Calculated properties

Ti₃SeCl₇ in P3, #143 | r2SCAN+U+rVV10 | vibrational contribution to the entropy at 50 K: 35 J/(mol K) | vibrational contribution to the entropy at 100 K: 110 J/(mol K) | vibrational contribution to the entropy at 200 K: 245 J/(mol K) | vibrational contribution to the entropy at 298 K: 342 J/(mol K) | vibrational contribution to the entropy at 600 K: 525 J/(mol K) | vibrational contribution to the entropy at 1000 K: 663 J/(mol K)
copper magnesium telluride (Cu₂MgTe₃) in P2₁/m, #11 | r2SCAN+rVV10 | E_hull: 111 meV atom⁻¹ | cohesive energy (E_coh): 3.22 eV atom⁻¹ | electronic density of states at the Fermi level N(E_F): 0.26 per eV per atom | bare linear specific-heat coefficient γ_b: 3.66 mJ/(mol K²) | theoretical density: 5.98 g/cm³ | formation energy with SOC: -0.278 eV atom⁻¹
ruthenium germanide (Ru₃Ge) in P6₃/mmc, #194 | PBEsol+DMFT | γ_el: 19.820 mJ/(mol K²)
zirconium tantalum silicide (ZrTaSi) in I4/mmm, #139 | r2SCAN, harmonic | first phonon band gap edge ratio from r2SCAN (upper/lower, 1 when there is no gap): 1.32 | zero-point vibrational energy (ZPVE) from the r2SCAN meta-GGA: 39.6 meV atom⁻¹ | phonon entropy at 298 K calculated with r2SCAN: 84.3 J/(mol K)
magnesium lanthanum cobalt antimonide (MgLaCo₂Sb₂) in P3̄m1, #164 | PBEsol+DMFT | γ_el: 12.534 mJ/(mol K²)
titanium ruthenium carbide (Ti₂Ru₂C₃) in C2/m, #12 | PBEsol+DMFT | γ_el: 12.131 mJ/(mol K²)
ZrCoBC in P4/nmm, #129 | PBEsol+DMFT | γ_el: 2.756 mJ/(mol K²)
niobium nickel silicide (NbNiSi₂) in P4/nmm, #129 | r2SCAN | E_hull: 29 meV atom⁻¹ | cohesive energy (E_coh): 5.69 eV atom⁻¹ | electronic density of states at the Fermi level N(E_F): 0.34 per eV per atom | bare linear specific-heat coefficient γ_b: 3.20 mJ/(mol K²) | theoretical density: 6.28 g/cm³
cobalt lithium zinc germanide (Co₄LiZnGe₂) in P4/mmm, #123 | PBEsol+DMFT | γ_el: 8.592 mJ/(mol K²)
amorphous Ge44As26Se20Te10 | r2SCAN+rVV10 (remark: a learned potential made the glass) | phonon entropy at 300 K: 4.71 k_B per atom | E_ZPE: 27.2 meV atom⁻¹
PdPt₉Al₂ intermetallic in P4/mmm, #123 | r2SCAN | E_hull: 15 meV atom⁻¹ | cohesive energy (E_coh): 5.69 eV atom⁻¹ | electronic density of states at the Fermi level N(E_F): 0.85 per eV per atom | bare linear specific-heat coefficient γ_b: 24.1 mJ/(mol K²) | theoretical density: 17.82 g/cm³ | formation energy with SOC: -0.468 eV atom⁻¹
yttrium chromium carbide (Y₂Cr₂C₃) in C2/m, #12, biaxial ε_∥ = -1%, (001) plane | PBEsol+DMFT | γ_el: 12.677 mJ/(mol K²)
silver tantalum tungsten oxide (AgTaWO₆) in R3, #146 | r2SCAN | C_v(50 K): 38.7 J/(mol K) | C_v(100 K): 86.4 J/(mol K) | C_v(200 K): 145.8 J/(mol K) | C_v(298 K): 175.5 J/(mol K) | C_v(600 K): 207.9 J/(mol K) | C_v(1000 K): 217.8 J/(mol K)
amorphous germanium-selenium (8 at.% Ge and 92 at.% Se) | r2SCAN+rVV10 (remark: a learned potential made the glass) | phonon entropy at 300 K: 5.27 k_B per atom | E_ZPE: 25.2 meV atom⁻¹
RhIn₄ intermetallic in P4/mmm, #123 | r2SCAN | E_hull: 64 meV atom⁻¹ | cohesive energy (E_coh): 3.26 eV atom⁻¹ | electronic density of states at the Fermi level N(E_F): 0.54 per eV per atom | bare linear specific-heat coefficient γ_b: 6.40 mJ/(mol K²) | theoretical density: 7.70 g/cm³
niobium vanadium oxide (NbVO₅) in P4/n, #85 | a learned potential, harmonic, on a structure that the potential relaxed and DFT didn't | ω_upper/ω_lower of the lowest phonon gap (MLIP, 1 if none): 1.42 | ZPE (MLIP): 73.9 meV atom⁻¹ | vibrational contribution to the entropy at T = 298 K (ML potential): 133.7 J/(mol K)